Simulation summary

Within PBEsol, Zr2TaC3 (I4/mmm) is found to have a cell volume of 144.9 Å³, a number of formula units Z of 2 and a volume per atom of 12.08 Å³.
SrNbO3 (R-3c) was studied in PBEsol, where its volume of the unit cell (hexagonal axes) equals 387.4 Å³ and its number of formula units Z equals 6.
Within PBE, NiAs-type VP is found to have a unit cell volume (Z = 2) of 53.40 Å³ and a volume per atom of 13.35 Å³.
Within r²SCAN, La2Ni4Zn5 (Fmmm) is found to have a volume of the unit cell of 737.4 Å³ and a number of atoms in the cell of 44.